DFT results

1. PtGe [P63/mmc]: MACE-MPA-0 (machine-learned potential) conventional cell volume 70.09 Å³, number of formula units Z 2
2. monoclinic Sr4Nd4Ga3AlO16 [C2, #5]: rev-vdW-DF2 conventional cell volume 730.8 Å³, number of formula units Z 2, volume per atom 13.05 Å³
3. monoclinic Ga2Al [C2/m, #12]: HISS+SOC conventional cell volume (6 atoms) 102.7 Å³, volume per atom 17.12 Å³
4. tetragonal LiYO2: PBEsol conventional cell volume 200.6 Å³, number of formula units Z 4
5. Mo3Ru [P4/mmm]: PBEsol conventional cell volume (Z = 1) 59.70 Å³, volume per atom 14.93 Å³
6. rhombohedral Cd2TiGeO6 [R3, #146]: PBE conventional cell volume (hexagonal axes, Z = 3) 362.4 Å³, volume per atom 12.08 Å³
7. tetragonal Cu5Al2Si [I4/mmm, #139]: PBEsol conventional cell volume 196.8 Å³, number of formula units Z 2, volume per atom 12.30 Å³
8. hexagonal Nb2FeAl3 [P6_3/mmc, #194]: r2SCAN conventional cell volume (Z = 2) 181.1 Å³
9. HfTaNb [P4/nmm]: PET-OMat-S (machine-learned potential) conventional cell volume 118.1 Å³, number of formula units Z 2
10. rhombohedral Zn2TiPbO6 [R3, #146]: PBE0+SOC conventional cell volume (hexagonal axes) 334.2 Å³, number of atoms in the cell 30
11. monoclinic Na2TiO3 [C2/c, #15]: PBEsol conventional cell volume 319.2 Å³, number of formula units Z 4
12. 2H graphite (C): optB86b-vdW conventional cell volume 34.97 Å³, number of atoms in the cell 4
13. orthorhombic CsRaCl3 [Pnma, #62]: r2SCAN+rVV10 conventional cell volume 730.2 Å³, number of atoms in the cell 20
14. Ca3Ag3AsSb2 [P-62m]: PBEsol conventional cell volume (9 atoms) 206.0 Å³
15. GaInN2 [R3m]: PBEsol conventional cell volume (hexagonal axes) 160.9 Å³, number of formula units Z 3
16. orthorhombic BiVO4 [Cmmm, #65]: vdW-DF-cx conventional cell volume 156.6 Å³, number of formula units Z 2
17. cubic Ga4Sb3P [P-43m, #215]: PET-OMat-S (machine-learned potential) conventional cell volume 220.6 Å³, number of formula units Z 1
18. SrRhIrGa2 [I-4m2]: r2SCAN conventional cell volume 192.0 Å³, number of atoms in the cell 10
19. trigonal InAl2P2As [P3m1, #156]: MACE-MPA-0 (machine-learned potential) conventional cell volume (6 atoms) 140.2 Å³, volume per atom 23.37 Å³
20. orthorhombic Hf3Zr2TiGe3 [Amm2, #38]: PBEsol conventional cell volume 337.2 Å³, number of formula units Z 2
21. IrAl3 [C2/m]: PBEsol conventional cell volume 115.9 Å³, number of formula units Z 2
22. orthorhombic InAl2GaP3As [Amm2, #38]: PBEsol conventional cell volume (16 atoms) 354.1 Å³
23. rhombohedral PbSi6C5Ge2 [R3m, #160]: rev-vdW-DF2 conventional cell volume (hexagonal axes) 613.1 Å³, number of atoms in the cell 42, volume per atom 14.60 Å³
24. cubic Na3BaLuSe4 [P-43m, #215]: PBEsol conventional cell volume 293.1 Å³, number of formula units Z 1